DFT results

According to PET-OMAD-S (machine-learned potential), RuSi (R-3m) has a cell volume (hexagonal axes) of 73.83 Å³ and a number of atoms in the cell of 6.
At the LAK level, WRh3 (Pm-3m, no. 221) shows a cell volume of 58.56 Å³ and a number of formula units Z of 1.